DFT results

Formula & Space group & Method & Result \\
\hline
In6TeO12 & R-3 & DFT (PBEsol) & cell volume V (hexagonal axes, 57 atoms) 705.9 Å³; volume per atom 12.38 Å³ \\
BiIrSe & Pbca & r2SCAN+rVV10 & cell volume V (24 atoms) 515.8 Å³ \\